| formula | space group | case | theory | remark | result |
|---|---|---|---|---|---|
| ScAuGeS₃ | No. 63 | - | r2SCAN + spin-orbit coupling | - | spin-splitting energy ΔE (VB) 0.00 meV; spin-splitting parameter α of the valence band 0.00 eV Å; conduction-electron spin splitting 0.00 meV; conduction-band spin-splitting coefficient α 0.00 eV Å |
| YAu2Mg2 | I4/mmm | on the lattice of YAu2Al2 | HSE06 | - | calculated bandgap 0.00 eV |
| Ga₂SrBaGe₂ | No. 99 | - | PBEsol | - | lowest Γ-point phonon frequency excluding acoustic modes (imaginary reported as negative) 54.80 cm-1; phonon-limited in-plane resistivity ρab at 300 K 23.15 uOhm cm; e-ph resistivity at 300 K (I ∥ c) 320.3 uOhm cm; electron-phonon mass enhancement parameter λ 0.603; mean free path le of conduction electrons at 300 K 5.294 nm |
| 1T-HfTe2 | P-3m1 | - | r2SCAN + spin-orbit coupling | The undoped crystal's own electrons and holes change the coefficient by 10 μV/K or more up to 10²⁰ per cm³ at 300 K, up to 10²⁰ at 600 K and up to 10²¹ at 900 K, and the second set's often at heavier doping and lower temperature too. Those values, of which some even have their sign reversed, hang on the overlap, and on giving electrons and holes the same relaxation time. r2SCAN can close a real gap. HSE06 gives these bands no gap | σa/τ (undoped, 300 K) 73 ×10¹⁸ per Ω m s; σa/τ (undoped, 600 K) 78 ×10¹⁸ per Ω m s; σa/τ (undoped, 900 K) 85 ×10¹⁸ per Ω m s; ratio of c-axis electrical conductivity to relaxation time at 300 K without doping 17 ×10¹⁸ per Ω m s; ratio of c-axis electrical conductivity to relaxation time at 600 K without doping 18 ×10¹⁸ per Ω m s; ratio of c-axis electrical conductivity to relaxation time at 900 K without doping 19 ×10¹⁸ per Ω m s |